| crystal | space group | method | result |
|---|---|---|---|
| MoAl5 | P-62m | HISS | unit cell volume 91.13 Å³; number of atoms in the cell 6 |
| half-Heusler HfIrAs | - | r²SCAN | unit cell volume (12 atoms) 226.9 Å³ |
| PbZnSeTe | #9 | DFT-LDA | unit cell volume 441.2 Å³; number of atoms in the cell 16 |
| Zr$_3$Ni$_2$ | #127 | r²SCAN | unit cell volume (10 atoms) 177.6 Å³ |
| Ga$_2$AlN$_2$Sb | #8 | GGA-PBE | unit cell volume (24 atoms) 434.5 Å³ |
| Ge$_4$SSe$_3$ | #123 | PET-MAD-S 1.6 (machine-learned potential) | unit cell volume 174.5 Å³; number of atoms in the cell 8; volume per atom 21.82 Å³ |
| Ti$_3$CBi | #63 | r²SCAN | unit cell volume 323.2 Å³; number of atoms in the cell 20 |
| V2TaC2 | C2/c | r²SCAN | unit cell volume 222.6 Å³; number of formula units Z 4 |
| Ta2TiCN2 | Cm | SevenNet-l3i5 (machine-learned potential) | unit cell volume 275.3 Å³; number of atoms in the cell 24 |
| Zr3Ga3Al | C2/m | r2SCAN+rVV10 | unit cell volume 515.8 Å³; number of atoms in the cell 28 |
| MnRhCoSi | #216 | r²SCAN | unit cell volume (Z = 4) 194.7 Å³ |
| Tm2CdS4 | Fd-3m | LAK | unit cell volume (Z = 8) 1412 Å³ |
| ZrMn$_6$Si$_6$ | #191 | r²SCAN | unit cell volume (Z = 1) 168.7 Å³ |
| HfCrAs$_4$ | #8 | GGA-PBEsol | unit cell volume 204.9 Å³; number of atoms in the cell 12 |
| AuCu8 | I4/mmm | GGA-PBEsol | unit cell volume 215.9 Å³; number of formula units Z 2 |
| Pd | Fm-3m | r2SCAN+rVV10 | unit cell volume (4 atoms) 59.04 Å³; volume per atom 14.76 Å³ |